DFT results

formula; symmetry; system; functional; remark; result; lab value
AlTi3N5; Pbam, #55; -; DFT-r2SCAN; -; "density 4.66 g/cm³; energy above competing phases 169 meV/atom; cohesive energy 6.14 eV/atom; states at Fermi level 0.03 per eV per atom"; -
Ag2Cu2F7; Cm, #8; -; r²SCAN+U; -; density 5.25 g/cm³; -
amorphous germanium-silicon-selenium (43 at.% Ge, 17 at.% Si and 40 at.% Se); -; -; r²SCAN+rVV10; a learned potential made the glass; "density 4.374 g/cm³; Young's modulus 42.553 GPa; mean coordination 3.183; mean bond length 2.422 Å; formation energy -0.091 eV/atom"; -
KScO2; P6_3/mmc, #194; -; DFT-r2SCAN; -; "density 3.536 g/cm³; mean distance to the nearest neighbour 2.287 Å; lattice constant a 3.211 Å; lattice constant c 12.21 Å; mean distance from the Sc site to its 6 nearest neighbours 2.149 Å"; KScO2 (α-NaFeO2 type, R-3m): density = 3.46 g/cm³ (powder)
LiMnF3; R3c, #161; -; r²SCAN+U; -; "density 3.60 g/cm³; energy above competing phases 18 meV/atom"; -
BaPtAuBiSb; P21/m; -; r²SCAN+rVV10; -; density 11 g/cm³; -
Au2Se; P-3m1, #164; -; DFT-r2SCAN; -; "density 13.01 g/cm³; mean distance to the nearest neighbour 2.713 Å; lattice constant a 3.801 Å; lattice constant c 4.824 Å; mean distance from the Au site to its 6 nearest neighbours 2.724 Å"; -
Pd4Ag2AlGa; Pmmm, #47; 2/2 SL; DFT-r2SCAN; -; "density 10.13 g/cm³; mean distance to the nearest neighbour 2.648 Å; lattice constant a 2.938 Å; lattice constant b 7.050 Å; lattice constant c 11.68 Å; mean distance from Ga to its 12 nearest neighbours 2.700 Å"; -